[r2SCAN meta-GGA] erbium manganese carbide Er₂MnC₄ in P-1: elastic constant (C45) = -2.5 GPa, elastic constant (C46) = 5.7 GPa, elastic constant (C56) = -7.9 GPa
[r2SCAN meta-GGA] BaPt2O4 in I41/a (remark: elastically unstable): elastic constant (C11) = 90.9 GPa, elastic constant (C12) = 94.6 GPa, elastic constant (C13) = 90.2 GPa, elastic constant (C33) = 254 GPa, elastic constant (C44) = 48.3 GPa, elastic constant (C66) = 46.2 GPa
[r2SCAN meta-GGA] PtAl4Si in P4/mmm: elastic constant (C11) = 167 GPa, elastic constant (C12) = 96.1 GPa, elastic constant (C13) = 86.6 GPa, elastic constant (C33) = 144 GPa, elastic constant (C44) = 86.1 GPa, elastic constant (C66) = 33.5 GPa
[r2SCAN meta-GGA] silver zinc fluoride Ag₂Zn₂F₇ in Fd-3m: elastic constant (C11) = 136 GPa, elastic constant (C12) = 82.7 GPa, elastic constant (C44) = 23.5 GPa